DFT results

When Ti₅Pb (Cmmm, orthorhombic) is calculated with r2SCAN+SOC, the conventional cell volume (Z = 2) is 217.8 Å³.

We ran SCAN on SiI4 (Pa-3) and found that its cell volume (Z = 8) is 1804 Å³.

We ran LDA on niobium disulfide (P3̄m1, trigonal) and found that its unit cell volume (Z = 1) is 53.41 Å³ and its volume per atom is 17.80 Å³.

We ran GAM on MgHf₂B₆ (P6/mmm, hexagonal) and found that its volume of the conventional unit cell (9 atoms) is 83.81 Å³.

When YSc₃Cu₈ (P3m1, trigonal) is calculated with r2SCAN, the unit cell volume is 182.9 Å³ and the number of atoms in the cell is 12.

We ran PET-MAD-S 1.6 (machine-learned potential) on CsKBr₂ (R3̄m, rhombohedral) and found that its volume of the unit cell (hexagonal axes) is 503.7 Å³, its number of formula units Z is 3 and its volume per atom is 41.98 Å³.

When GaAlSe₃ (Cm, monoclinic) is calculated with PBEsol, the unit cell volume (Z = 4) is 441.4 Å³.

We ran GFN1-xTB (tight binding) on MoTi₃V₂N₆ (Pmm2, orthorhombic) (remark: doubtful: it relaxed to a cell whose proportions differ from the given one's by over 8%) and found that its volume of the unit cell (12 atoms) is 99.27 Å³.

We ran PBEsol+D3 on InAl₅Sb₆ (P31m, trigonal) and found that its conventional cell volume is 359.7 Å³ and its number of formula units Z is 1.

We ran r2SCAN on Ba₂MnAlN₃ (P1̄, triclinic) and found that its unit-cell volume is 237.4 Å³, its number of atoms in the cell is 14 and its volume per atom is 16.96 Å³.

When IrPt3Cu2Al3 (Pmm2) is calculated with r2SCAN, the unit-cell volume (Z = 1) is 146.4 Å³.

When CaTl2SnSe4 (I-42m) is calculated with LDA, the unit-cell volume (16 atoms) is 418.5 Å³.

We ran r2SCAN on chalcopyrite GaAlAs₂ and found that its unit-cell volume is 365.1 Å³ and its number of formula units Z is 4.

We ran HSE06+D3 on C₁₀H₆Al₂F₄N₄ (C2/m, monoclinic) and found that its unit cell volume is 627.4 Å³ and its number of atoms in the cell is 52.

We ran r2SCAN+U on Mo₂ReO₈ (C2/m, monoclinic) and found that its volume of the conventional unit cell is 334.4 Å³ and its number of atoms in the cell is 22.

We ran PBEsol on BaPdTe (F4̄3m, cubic) and found that its cell volume V is 348.8 Å³, its number of atoms in the cell is 12 and its volume per atom is 29.07 Å³.